First-principles data

formula	symmetry	theory	result
Y6SnS5	C2/m	r²SCAN	Y-4d N(EF) per eV per Y atom 0.57; Sn-5s N(EF) per eV per Sn atom 0.003; Sn-5p N(EF) per eV per Sn atom 0.21; S-3p N(EF) per eV per S atom 0.062
Nb2VRu	P4/mmm	r²SCAN	Nb-4d N(EF) per eV per Nb atom 0.34; V-3d N(EF) per eV per V atom 0.90; Ru-4d N(EF) per eV per Ru atom 0.39